DFT results

Within r²SCAN, InHf [P4/mmm, No. 123] is found to have a field gradient Vzz (Hf) of 15.8 ×10²¹ V/m², a field gradient's asymmetry (Hf) of 0.00, a quadrupole coupling size (Hf) of 1286 MHz, a highest NQR line (Hf) of 276 MHz, a field gradient Vzz (In) of -14.0 ×10²¹ V/m² and a field gradient's asymmetry (In) of 0.00.